formula & space group & case & functional & remark & result \\
\hline
ScWSi & P-62m, no. 189 & - & r2SCAN & - & bulk modulus 157 GPa \\
V4GaC3 & P6_3/mmc, no. 194 & - & r2SCAN & - & plasma frequency 2.57 eV; rms Fermi velocity 2.67 ×10⁵ m/s; resistivity times mean free path 22.2 ×10⁻¹⁶ Ω m²; lowest plasma frequency 1.40 eV; highest plasma frequency 2.99 eV; resistivity times mean free path along best axis 17.3 ×10⁻¹⁶ Ω m² \\
largely disordered V3La deposited on amorphous ZrO2, with 2 O/nm² at the interface & - & - & r2SCAN & a learned potential made the glass & work function of the parted electrode 2.838 eV; unrelaxed work of separation 4.121 J/m² \\
monoclinic HfO2 & - & Ti_i & HSE06 & - & transition level above valence band (+4/+3) 2.08 eV; transition level below conduction band (+4/+3) 3.63 eV; transition level above valence band (+3/+2) 3.16 eV; transition level below conduction band (+3/+2) 2.56 eV; transition level above valence band (+2/+1) 4.06 eV; transition level below conduction band (+2/+1) 1.66 eV \\
C12H32Au2Cl8N2O6 & P-1, no. 2 & - & r2SCAN+rVV10 & - & electrons per atom (filled shells, C 2p) 2.8; band centre from the valence band top (filled shells, C 2p) -4.99 eV; electrons per atom (filled shells, O 2p) 4.6; band centre from the valence band top (filled shells, O 2p) -3.44 eV; electrons per atom (filled shells, Cl 3p) 5.4; band centre from the valence band top (filled shells, Cl 3p) -1.97 eV \\
Cs3NiO3 & P-1 & temperature: 300 & Boltzmann equation in r2SCAN+U & - & mean width of the phonons, as a share of their frequency, at 300 K by the Boltzmann equation in r2SCAN+U 6.14 %; share of the lattice thermal conductivity that is tunnelling between modes at 300 K by the Boltzmann equation in r2SCAN+U 26.68 % \\
cubic ZrO2(110) with a L12 VRh3(110) overlayer & - & - & r2SCAN+rVV10 & - & shortest distance across 1.85 Å; interface dipole 1.50 eV \\
TiNi7 & P-6m2 & - & r2SCAN & - & plasma frequency 3.34 eV; rms Fermi velocity 1.75 ×10⁵ m/s; resistivity times mean free path 9.78 ×10⁻¹⁶ Ω m²; lowest plasma frequency 3.17 eV; highest plasma frequency 3.65 eV; resistivity times mean free path along best axis 8.16 ×10⁻¹⁶ Ω m² \\